Simulation summary

We ran PBE on ordered LiZn<sub>0.5</sub>Cd<sub>0.5</sub>P [P-4m2] and found that its volume of the unit cell (6 atoms) is 104.9 Å³.
When AgAuSc [I4mm] is calculated with LDA, the unit cell volume is 104.2 Å³ and the number of formula units Z is 2.
When Ni<sub>4</sub>YP<sub>4</sub> [P4/mmm] is calculated with r2SCAN, the cell volume is 132.2 Å³ and the number of atoms in the cell is 9.
We ran PBE on In<sub>2</sub>AsO<sub>5</sub> [P-1] and found that its conventional cell volume is 222.8 Å³, its number of formula units Z is 2 and its volume per atom is 13.93 Å³.
When SnInNi [F-43m] is calculated with PBEsol, the volume of the conventional unit cell is 231.0 Å³ and the number of atoms in the cell is 12.
We ran PBE on rock-salt titanium nitride [Fm-3m] and found that its conventional cell volume is 76.62 Å³ and its number of formula units Z is 4.
When Al<sub>4</sub>WTi [F222] is calculated with EAM (force field), the cell volume (24 atoms) is 409.3 Å³ and the volume per atom is 17.05 Å³.
We ran PBE on NiTi<sub>3</sub>B<sub>2</sub> [Pmmm] and found that its unit cell volume (Z = 2) is 139.9 Å³.
When ordered MgGa<sub>0.5</sub>Al<sub>1.5</sub>O<sub>4</sub> [R-3m] is calculated with SevenNet-0 (machine-learned potential), the volume of the conventional unit cell (hexagonal axes, 42 atoms) is 419.5 Å³ and the volume per atom is 9.988 Å³.
We ran r2SCAN on K2Cd3GeAs4 [Cm] and found that its cell volume V (20 atoms) is 543.8 Å³.
When Al<sub>2</sub>InN<sub>3</sub> [Cmc2<sub>1</sub>] is calculated with PET-OMat-S (machine-learned potential), the volume of the conventional unit cell (Z = 4) is 291.6 Å³ and the volume per atom is 12.15 Å³.
When Al<sub>2</sub>ScInN<sub>4</sub> [Pm] is calculated with PET-OMat-S (machine-learned potential), the unit-cell volume is 101.8 Å³, the number of formula units Z is 1 and the volume per atom is 12.72 Å³.
When rock-salt tin arsenide is calculated with LDA, the cell volume is 181.9 Å³ and the number of atoms in the cell is 8.
We ran r2SCAN+U on Cu2NiAsO6 [C2/c] and found that its volume of the conventional unit cell (40 atoms) is 397.2 Å³.
We ran r2SCAN on Ti<sub>8</sub>Al<sub>7</sub>CuN<sub>16</sub> [P-1] and found that its unit-cell volume is 288.6 Å³ and its number of formula units Z is 1.
We ran PET-MAD-S 1.6 (machine-learned potential) on PtN2 [Pa-3] and found that its cell volume (Z = 4) is 112.4 Å³.
When lithium perchlorate [Pnma] is calculated with HSEsol, the conventional cell volume (24 atoms) is 281.0 Å³.
When Sc2AuGa3 [P3m1] is calculated with PET-OMAD-S (machine-learned potential), the conventional cell volume (Z = 1) is 106.8 Å³.
We ran PBEsol on Sc<sub>5</sub>GeTe<sub>5</sub> [C2/m] and found that its unit cell volume (22 atoms) is 558.4 Å³.
When Rh2TiSn [I4/mmm] is calculated with HSE06, the unit-cell volume (Z = 2) is 122.6 Å³.
When Sc2InGaO6 [P-3m1] is calculated with PET-MAD-S 1.6 (machine-learned potential), the cell volume is 121.6 Å³ and the number of atoms in the cell is 10.
We ran PBEsol on SrCl2 [P42/mnm] (remark: doubtful: two programs disagree under PBEsol) and found that its volume of the unit cell is 195.6 Å³ and its number of atoms in the cell is 6.
We ran HISS on YNi4Ga2Al [R-3m] and found that its unit cell volume (hexagonal axes) is 338.9 Å³, its number of atoms in the cell is 24 and its volume per atom is 14.12 Å³.
We ran HSE06 on Au<sub>5</sub>Co [Cmmm] (remark: not the ground state) and found that its unit cell volume (Z = 2) is 202.7 Å³.